formula  symmetry  method  remark  result
Zn$_{2}$TiGeN$_{4}$  I$\bar{4}$, no. 82  DFT-r2SCAN  -  net magnetic moment 0.00 μB/formula unit
silver metavanadate (AgVO$_{3}$)  R3c, no. 161  DFT-r2SCAN  -  net moment per formula unit 0.00 μB
Y$_{2}$Al$_{2}$C$_{3}$  R$\bar{3}$m, no. 166  DFT-r2SCAN  -  total spin moment 0.00 μB per formula unit
PdGaO$_{2}$  R$\bar{3}$m, no. 166  DFT-r2SCAN  -  total spin moment 0.00 μB per formula unit
Ca$_{3}$Mn$_{2}$O$_{8}$  R$\bar{3}$m, no. 166  DFT-PBEsol  other calculations of this phase find no net moment  net moment m per formula unit 4.00 Bohr magnetons
WMoSe2S2  Pmc21  r²SCAN+rVV10  -  magnetic moment per formula unit 0.00 μB
Fe$_{4}$Ta$_{2}$O$_{9}$  Cc, no. 9  r²SCAN+U  -  total magnetic moment 0.00 μB/formula unit
TlSnO3  R-3  r²SCAN+rVV10  -  net moment m per formula unit 0.00 Bohr magnetons
KYGeS3  P21/m  r²SCAN+rVV10  -  total magnetic moment 0.00 μB per formula unit
NbV$_{3}$O$_{8}$  Immm, no. 71  LAK  -  net magnetic moment 4.00 μB per formula unit
TlBO$_{3}$  R$\bar{3}$c, no. 167  r²SCAN+rVV10  -  magnetic moment 0.00 μB/formula unit
Ca38Mn7Bi15N15  C2/m  r²SCAN+rVV10  -  net magnetic moment 0.00 μB per formula unit